Calculated properties

Si substituting for C in Ti2AlC MAX phase (space group P63/mmc) (1 in 8) was studied in PBEsol+DMFT, where its largest lasting moment of a d shell in the paramagnet equals 0.077 μB and its largest instantaneous moment of a d shell equals 1.582 μB.
Within r2SCAN+rVV10, rhombohedral KNa2TlCl6 (space group R3, No. 146) is found to have a field gradient Vzz (K) of 0.94 ×10²¹ V/m², a field gradient's asymmetry (K) of 0.00, a quadrupole coupling size (K) of 1.38 MHz, a highest NQR line (K) of 0.689 MHz, a field gradient Vzz (Tl) of -0.92 ×10²¹ V/m² and a field gradient's asymmetry (Tl) of 0.00.
Within r²SCAN, monoclinic Zr2VN2 (space group C2/m, No. 12) is found to have a states at the Fermi level of 0.38 per eV per atom.
Within r²SCAN, orthorhombic CuInZrSe3 (space group Cmcm, No. 63) is found to have an electron Frohlich coupling of 1.15, an electron polaron binding of 22 meV, an electron polaron mass of 0.60 m_e, a hole Frohlich coupling of 0.783, a hole polaron binding of 15 meV and a hole polaron mass of 0.29 m_e.